Calculated properties

compound; symmetry; method; linear birefringence; refraction index; expt.
triclinic Al19CrO30; P1; HSE06, on the structure from r²SCAN+U, of the electrons alone, at long wavelengths; 0.008; 1.773; -
monoclinic Pb4MgSeS4; C2/m; r²SCAN, of the electrons alone, at long wavelengths; 0.075; 3.391; -
monoclinic Sc2Sn3Te6; C2/m; r²SCAN, of the electrons alone, at long wavelengths; 0.448; 4.925; -
hexagonal lanthana; -; r²SCAN, of the electrons alone, at long wavelengths; 0.028; 2.110; refractive index = 2.03 (at 589 nm, only one index listed)
rhombohedral SrMn(CO3)2; R-3; HSE06, on the structure from r²SCAN+U, of the electrons alone, at long wavelengths; 0.186; 1.654; -
Cs2Te; Pnma; HSEsol, of the electrons alone, at long wavelengths; 0.020; 1.962; -
rhombohedral Sr3Nb2O8; R-3m; r²SCANh, of the electrons alone, at long wavelengths; 0.030; 1.825; -
triclinic Ba3Ga4O9; P-1; r²SCAN0, of the electrons alone, at long wavelengths; 0.016; 1.726; -